Simulation summary

We ran LDA (VWN) on RbIn (space group Fd-3m) (remark: doubtful) and found that its density of states within about 0.2 eV of the Fermi level is 0.184 states/eV per atom.
When H-phase Ti2AlC (-1% (0001) biaxial strain) is calculated with DFT (PBE), the density of states within about 0.2 eV of the Fermi level is 0.347 states/eV per atom.
When a freestanding sheet of Cr2S2Se (two stacked monolayers, same orientation, sulfur above deeper-lying sulfur) is calculated with DFT-LDA, the density of states within about 0.2 eV of the Fermi level is 0.762 states/eV per atom, the spin polarisation near the Fermi level is 23.39 % and the largest spin moment on one atom is 1.890 μB.
We ran r2SCAN+D3(BJ) on Ti3CN2 (space group P-3m1) and found that its density of states within about 0.2 eV of the Fermi level is 0.371 states/eV per atom.